Within r2SCAN+rVV10, Ba2MnGaS5 (Cmc21) is found to have an average spin moment per Mn atom including induced moments of 4 μB. Within r²SCAN, trigonal Al8Mg3Sr (P3m1) is found to have a B0 of 61 GPa. tetragonal Co4Ni5 (I4/m) was studied in r²SCAN, where its EFG Vzz (Co) equals -3.96 ×10²¹ V/m², its Co quadrupolar asymmetry parameter ηQ equals 0.87, its magnitude of e²qQ/h at the Co site equals 40.3 MHz and its Co NQR frequency ν_NQR (highest line) equals 7.92 MHz. hexagonal lanthanum fluoride selenide (LaSeF) (P63/mmc) was studied in r²SCAN, where its high-frequency dielectric constant equals 5.78, its lattice contribution to the permittivity ε_latt equals 13.0, its optical refractive index equals 2.40, its double refraction equals 0.095, its below-gap reflectance equals 0.170 and its electronic polarisability equals 9.34 Å³ per formula unit. trigonal C3Hf5SiTa (P3m1) was studied in MACE-MPA-0 (machine-learned potential), where its heat of formation equals -0.5 eV per atom. Within r2SCAN + SOC, rhombohedral InSbSe2 (R-3m) (remark: The undoped crystal's own electrons and holes change the coefficient by 10 μV/K or more up to 10²⁰ per cm³ at 300 K, up to 10²⁰ at 600 K and up to 10²⁰ at 900 K, and the second set's often at heavier doping and lower temperature too. Those values hang on the overlap, and on giving electrons and holes the same relaxation time. r2SCAN can close a real gap. HSE06 gives these bands no gap) is found to have an intrinsic σ/τ along the a axis at room temperature of 20 ×10¹⁸ per Ω m s, an intrinsic σ/τ along the a axis at 600 K of 31 ×10¹⁸ per Ω m s, an intrinsic σ/τ along the a axis at 900 K of 46 ×10¹⁸ per Ω m s, an intrinsic c-axis conductivity per unit relaxation time (σc/τ) at room temperature of 16 ×10¹⁸ per Ω m s, an intrinsic c-axis conductivity per unit relaxation time (σc/τ) at T = 600 K of 26 ×10¹⁸ per Ω m s and an intrinsic c-axis conductivity per unit relaxation time (σc/τ) at T = 900 K of 42 ×10¹⁸ per Ω m s. non-crystalline Fe0.59Si0.2P0.21 was studied in r²SCAN (remark: a learned potential made the glass), where its density equals 6.347 g/cc, its mean coordination number (MCN) equals 10.935, its average bond length equals 2.515 Å and its energy of formation equals -0.134 eV per atom. orthorhombic CaNiO8Os2 (Cmmm) was studied in r2SCAN+U, where its largest spin magnetic moment in an atom-centered sphere equals 1.68 μB.